1. C4 Cd1 Sr1 (space group Fmmm): r²SCAN, for the best-conducting or the mean polarisation (remark: above a zero of ε1 at 3.66 eV that is too damped to count) lowest plasmon energy for the electric field along the most conductive direction or averaged over directions 7.07 eV
2. Cd1 Te1 Zr2 (space group Fm-3m): r²SCAN+rVV10, for the best-conducting or the mean polarisation lowest plasmon energy for the electric field along the most conductive direction or averaged over directions 16.96 eV
3. Sc1 Sn1 (space group I41/amd): r²SCAN, for the best-conducting or the mean polarisation (remark: above a zero of ε1 at 0.49 eV that is too damped to count) lowest plasmon energy for the electric field along the most conductive direction or averaged over directions 14.43 eV
4. Cl6 Hg1 Zn4 (space group P-4m2), wavelength: 633, thickness: 10: r²SCAN, for the best-conducting or the mean polarisation lowest plasmon energy for the electric field along the most conductive direction or averaged over directions 2.81 eV
5. Na1 Sr1 Tl2 (space group Fm-3m), wavelength: 800, thickness: 10: PBEsol, for the best-conducting or the mean polarisation lowest plasmon energy for the electric field along the most conductive direction or averaged over directions 9.75 eV
6. In1 Pd2 Sr2 (space group C2/c): r²SCAN, for the best-conducting or the mean polarisation lowest plasmon energy for the electric field along the most conductive direction or averaged over directions 6.85 eV
7. N2 Th1 Zr1 (space group R-3m): r²SCAN+rVV10, for the best-conducting or the mean polarisation lowest plasmon energy for the electric field along the most conductive direction or averaged over directions 2.73 eV
8. Ba2 Ca2 Hg1 (space group I4/mmm): r²SCAN, for the best-conducting or the mean polarisation (remark: above a zero of ε1 at 3.89 eV that is too damped to count) lowest plasmon energy for the electric field along the most conductive direction or averaged over directions 7.11 eV
9. ScRh4Ir (space group C2/m), wavelength: 633, thickness: 10: PBEsol, for the best-conducting or the mean polarisation lowest plasmon energy for the electric field along the most conductive direction or averaged over directions 9.47 eV
10. InNbTe2 (space group P-6m2): r²SCAN, for the best-conducting or the mean polarisation lowest plasmon energy for the electric field along the most conductive direction or averaged over directions 6.93 eV
11. Y2Ni2Ga7Ge (space group I4mm): r²SCAN, for the best-conducting or the mean polarisation lowest plasmon energy for the electric field along the most conductive direction or averaged over directions 14.87 eV
12. BaPb3Sn2 (space group P-3m1): r²SCAN, for the best-conducting or the mean polarisation lowest plasmon energy for the electric field along the most conductive direction or averaged over directions 11.33 eV